{"formula": "MnTiO4", "sg": "I41md", "xc": "r²SCAN+U", "unit-cell volume [Å³]": 236.9, "number of formula units Z": 4}
{"formula": "AlIn", "sg": "Fdd2", "xc": "PBEsol", "volume of the conventional unit cell [Å³]": 682.5, "number of formula units Z": 16, "volume per atom [Å³]": 21.33}